cubic In7Al (#225) was studied in LDA, where its unit cell volume equals 753.9 Å³ and its number of formula units Z equals 4.